Calculated properties

crystal	space group	functional	remark	result
ScTiGe	P4/nmm, #129	optB86b-vdW	-	unit cell volume (6 atoms) 110.1 Å³
PtCd$_3$Zn	R$\bar{3}$m, #166	r²SCAN	-	unit cell volume (hexagonal axes) 340.1 Å³; number of formula units Z 3
CsAlO2	Fd-3m	PBE	-	unit cell volume 552.3 Å³; number of atoms in the cell 32; volume per atom 17.26 Å³
Pd2PtGa	P4/mbm	r²SCAN	-	cell volume 118.3 Å³; number of formula units Z 2
Cs$_2$H$_2$SSe	Pm, #6	PBEsol	-	unit cell volume 186.1 Å³; number of formula units Z 1
caesium hexafluoroarsenate	R$\bar{3}$, #148	r²SCAN	-	unit cell volume (hexagonal axes, 24 atoms) 407.0 Å³
AgAuAl2	P4mm	EAM (force field)	doubtful: it relaxed to a cell whose proportions differ from the given one's by over 8%	unit-cell volume 69.63 Å³; number of formula units Z 1; volume per atom 17.41 Å³
V$_2$FeIr	Pmmm, #47	r²SCAN	-	volume of the unit cell (80 atoms) 1061 Å³
Sc$_2$SbTe	P6$_3$/mmc, #194	PBEsol	-	unit cell volume (8 atoms) 196.2 Å³; volume per atom 24.53 Å³
yuanjiangite (AuSn)	-	LDA	-	unit cell volume (4 atoms) 87.80 Å³; volume per atom 21.95 Å³
AuTe2I	Pmma	r2SCAN+rVV10	-	unit cell volume 247.8 Å³; number of formula units Z 2; volume per atom 30.98 Å³
CaLa$_2$Mg	P4/mmm, #123	PBEsol	-	cell volume V (4 atoms) 134.3 Å³; volume per atom 33.58 Å³
Pb$_5$InTe$_4$	I4/mmm, #139	PBEsol	-	unit cell volume (20 atoms) 653.8 Å³
wurtzite CdSe	P63mc	vdW-DF-cx	-	cell volume V (Z = 2) 113.8 Å³
Zr$_5$CuPb$_3$	P6$_3$/mcm, #193	r²SCAN	-	volume of the unit cell (Z = 2) 393.4 Å³; volume per atom 21.85 Å³
ilmenite magnesium titanium trioxide	-	rigid-ion Morse (force field)	-	unit cell volume (hexagonal axes, Z = 6) 317.1 Å³